DFT results

S1 Se7 Sn3 Ti1 in P3m1 / HSE06+D3(BJ) / volume of the unit cell: 278.9 Å³ / number of formula units Z: 1
titanium dioxide-II in Pbcn / GFN1-xTB (tight binding) / volume of the unit cell: 110.0 Å³ / number of formula units Z: 4
In1 N2 Zr1 in P4/mmm / rMS-RPBEl / volume of the unit cell: 51.21 Å³ / number of atoms in the cell: 4
Ta2WGeC in Cmcm / DFT-PBE / volume of the unit cell (Z = 4): 291.0 Å³
Ta5RuGe2 in P-4m2 / DFT-r2SCAN / volume of the unit cell (8 atoms): 130.6 Å³ / volume per atom: 16.32 Å³
Mn3 Nb2 Ta1 in P4/mmm / DFT-HSE06 / volume of the unit cell: 84.65 Å³ / number of atoms in the cell: 6
Mg2GeO4 (magnesium orthogermanate) in Imma / SevenNet-l3i5 (machine-learned potential) / volume of the unit cell: 596.0 Å³ / number of atoms in the cell: 56 / volume per atom: 10.64 Å³
Pd2 Te3 in R-3m / r2SCAN+rVV10 / volume of the unit cell (hexagonal axes): 708.9 Å³ / number of atoms in the cell: 30
Cl2 F2 Ge1 in Fdd2 / rev-vdW-DF2 / volume of the unit cell (40 atoms): 952.9 Å³
Ga2 Mg3 Pt3 in Pmm2 / SevenNet-l3i5 (machine-learned potential) / volume of the unit cell: 128.9 Å³ / number of formula units Z: 1 / volume per atom: 16.12 Å³
TiP-type hafnium phosphide / DFT (LDA) / volume of the unit cell: 137.7 Å³ / number of atoms in the cell: 8
Cu1 Tl5 in P4/mmm / BEEF-vdW / volume of the unit cell (Z = 1): 174.7 Å³ / volume per atom: 29.12 Å³
C1 Fe2 Ga1 Y1 in Cmcm / DFT-r2SCAN / volume of the unit cell (Z = 4): 286.0 Å³ / volume per atom: 14.30 Å³
AlB2-type tantalum diboride in P6/mmm / PET-OMat-S (machine-learned potential) / volume of the unit cell (3 atoms): 27.65 Å³
Hf2 P2 Pd1 Ru1 in Pmm2 / DFT-HSE06 / volume of the unit cell: 104.2 Å³ / number of atoms in the cell: 6
Br2 Cl1 I2 Nb1 in P-1 / r2SCAN+rVV10 / volume of the unit cell (Z = 2): 399.6 Å³
Ca4MgPtSi2 in I4/mcm / DFT-r2SCAN / volume of the unit cell (32 atoms): 747.5 Å³ / volume per atom: 23.36 Å³
Cs2 Li2 Se4 Zr1 in C222 / GAM / volume of the unit cell: 622.8 Å³ / number of atoms in the cell: 18 / volume per atom: 34.60 Å³
F5 Ga1 Sr1 in C2/c / DFT-r2SCAN / volume of the unit cell (Z = 4): 436.8 Å³ / volume per atom: 15.60 Å³
CoTiO3 in R-3 / rigid-ion Morse (force field) / volume of the unit cell (hexagonal axes): 318.0 Å³ / number of atoms in the cell: 30 / volume per atom: 10.60 Å³
B3 Ta3 W1 in R3m / DFT-PBEsol / volume of the unit cell (hexagonal axes): 266.0 Å³ / number of formula units Z: 3
Ni7 Pt1 Si4 in Pmm2 / SevenNet-0 (machine-learned potential) / volume of the unit cell: 138.8 Å³ / number of atoms in the cell: 12 / volume per atom: 11.56 Å³
Pb2 S1 Se1 in P4/mmm / DFT-r2SCAN / volume of the unit cell: 112.4 Å³ / number of atoms in the cell: 4 / volume per atom: 28.11 Å³
wurtzite magnesium telluride / DFT-PBEsol / volume of the unit cell: 133.3 Å³ / number of atoms in the cell: 4